First-principles data

Calculations on tetragonal CuGa3Cr8Se16 in P-4m2 with DFT (r2SCAN) yield a mean Bader atomic volume of copper of 15.9 Å^3, a mean Bader atomic volume of gallium of 15.9 Å^3, a mean Bader atomic volume of chromium of 10.9 Å^3 and a mean Bader atomic volume of selenium of 27.5 Å^3.

With r²SCAN+rVV10 with HSE06 band edges, we obtain for F on S's site in Ca2Sb2S5 in P21/c (site 4e at 0.5 0.01 0.65, in the growth that favours it most) a formation energy (E_F = E_g/2) of 1.47 eV.